Computed values

SnHf6GeN2 in C2/m, #12, 2 + 2 superlattice by PET-OMat-S (machine-learned potential) => formation energy -1.0 eV/atom
B2NP in Pmn21, #31, (100)-oriented surface, 7.2 Å film by GGA-PBEsol => surface energy 0.4 J/m2
ZnRu6Si5 in Immm, #71 by r²SCAN => mean interband ε2 from 800 to 2500 nm 7.2
caesium manganese chloride (CsMnCl3) in Pm-3m, #221 by r2SCAN+U+rVV10 => mean Bader charge (Cs) 0.87 e, mean Bader charge (Mn) 1.47 e, mean Bader charge (Cl) -0.78 e